We ran r2SCAN+rVV10 on ZrSe2 (P-6m2) (layer: kind 2 of 3) and found that its monolayer EA is 5.58 eV, its layer thickness between outermost atomic planes is 3.35 Å, its strain ε of the layer when freed from the bulk is -1.2 %, its repeat distance per layer in the bulk is 6.42 Å and its closest atomic contact between neighboring layers is 3.79 Å. When RaSb2F12 (C2) is calculated with r2SCAN+rVV10, the monolayer EA is 5.09 eV, the layer thickness between outermost atomic planes is 8.12 Å, the repeat distance per layer in the bulk is 9.58 Å and the closest atomic contact between neighboring layers is 2.79 Å. We ran r2SCAN+rVV10 on Bi2O2(C4O4) (C2/m) and found that its monolayer EA is 1.96 eV, its layer thickness between outermost atomic planes is 2.75 Å, its repeat distance per layer in the bulk is 4.79 Å and its closest atomic contact between neighboring layers is 2.90 Å. We ran r2SCAN+rVV10 on ZnTe (P-3m1) and found that its monolayer EA is 3.87 eV, its layer thickness between outermost atomic planes is 3.73 Å, its strain ε of the layer when freed from the bulk is 0.0 %, its repeat distance per layer in the bulk is 7.16 Å and its closest atomic contact between neighboring layers is 4.22 Å. When AgHgI2 (P-1) is calculated with r2SCAN+rVV10, the monolayer EA is 4.03 eV, the layer thickness between outermost atomic planes is 5.61 Å, the repeat distance per layer in the bulk is 7.31 Å and the closest atomic contact between neighboring layers is 3.95 Å. When NiS2 (R-3m) is calculated with r2SCAN+rVV10, the monolayer EA is 5.37 eV, the layer thickness between outermost atomic planes is 2.37 Å, the strain ε of the layer when freed from the bulk is 0.0 %, the repeat distance per layer in the bulk is 5.90 Å and the closest atomic contact between neighboring layers is 3.53 Å. We ran r2SCAN+rVV10 on SnS2 (P63mc) and found that its monolayer EA is 5.16 eV, its layer thickness between outermost atomic planes is 2.93 Å, its strain ε of the layer when freed from the bulk is -0.2 %, its repeat distance per layer in the bulk is 5.97 Å and its closest atomic contact between neighboring layers is 3.70 Å. We ran r2SCAN+rVV10 on TaSe2 (P63/mmc) (layer: kind 2 of 2) and found that its monolayer EA is 5.38 eV, its layer thickness between outermost atomic planes is 3.35 Å, its repeat distance per layer in the bulk is 6.34 Å and its closest atomic contact between neighboring layers is 3.64 Å. We ran r2SCAN+rVV10 on CaIrF6 (C2/m) and found that its monolayer EA is 6.59 eV, its layer thickness between outermost atomic planes is 2.59 Å, its repeat distance per layer in the bulk is 3.86 Å and its closest atomic contact between neighboring layers is 2.65 Å.